Calculations on BiLaO7Ru2 (Imma) with r²SCAN yield a Fermi-level DOS projected onto La 5d orbitals (per eV per La atom) of 0.013, a Fermi-level DOS projected onto La 4f orbitals (per eV per La atom) of 0.006, a Fermi-level DOS projected onto Bi 6s orbitals (per eV per Bi atom) of 0.023, a Fermi-level DOS projected onto Bi 6p orbitals (per eV per Bi atom) of 0.080, a Fermi-level DOS projected onto Ru 4d orbitals (per eV per Ru atom) of 0.73 and a Fermi-level DOS projected onto O 2p orbitals (per eV per O atom) of 0.075.

With r2SCAN with HSE06 band edges, we obtain for an O vacancy in Er3K4O8Sc (R-3m) (lattice site 18h, frac. coords 0.16 0.84 0.56, in the growth limit where the defect forms most readily) (remark: further charges may be stable) a defect formation energy with EF halfway between the VBM and CBM of 0.93 eV.

With r²SCAN, we obtain for CdPd2Yb2 (P4/mbm) a (ρλ)_max (worst transport axis) of 17.9 ×10⁻¹⁶ Ω m².

Calculations on AlAsHf2Ni2 (I-42d) (uniaxially strained by +2% along [001], zero transverse strain) with DD-r2SCANH yield a computed bandgap of 0.81 eV.

Calculations on O1-NiO2 (P-3m1) (-0.8% uniaxial strain along [1-100]) with mBJ yield a computed minimum vertical band gap of 2.585 eV.

With r2SCAN+U, we obtain for MgMnAs2O7 (P21/c) an n-type DOS effective mass of 0.42 m0, an effective density of states at the conduction band edge at room temperature of 6.7e+18 cm⁻³, an energy offset of the next same-spin conduction band of 1.45 eV, an effective mass of holes of 26 m0, a hole density-of-states effective mass of 13 m0 and a VB effective density of states at room temperature of 1.2e+21 cm⁻³.

Calculations on Co2Zn3Zr3 (P-62m) with r²SCAN yield a Fermi-level DOS projected onto Zr 4d orbitals (per eV per Zr atom) of 0.97, a Fermi-level DOS projected onto Co 3d orbitals (per eV per Co atom) of 0.44 and a Fermi-level DOS projected onto Zn 3d orbitals (per eV per Zn atom) of 0.015.

With AM05, we obtain for BrCsGeO6 (P312) a G_Hill of 26.04 GPa, a VRH Young's modulus of 67.56 GPa, an elastic constant C11 of 149.8 GPa, an elastic constant C12 of 64.57 GPa and an elastic constant C13 of 16.39 GPa.

With r2SCAN+rVV10, we obtain for hexagonal titanium(10-10) grown on rhombohedral PdCoO2(01-12) an ideal work of separation of 5.59 J/m^2, a shortest distance across the interface of 1.93 Å and a Φ(film) − Φ(substrate) of -1.06 eV.

Calculations on the (110) facet of UO3 (uranium trioxide) (P212121) with r²SCAN yield a γ_surf of 0.60 J/m^2.

With SevenNet-0 (machine-learned potential), we obtain for BaMg3Te4 (P63/mmc) an elastic constant C44 of 20.12 GPa, a νH of 0.300, a polycrystalline longitudinal elastic wave velocity vl of 3.702 km s⁻¹, a polycrystalline shear wave velocity of 1.978 km s⁻¹ and a Debye temperature ΘD from the average sound velocity of 210.7 K.

With PBEsol, we obtain for an Y dopant on a Sc site in GaInN3Sc (Cc) (substitution level 1/6) a ΔE_sub of 0.47 eV.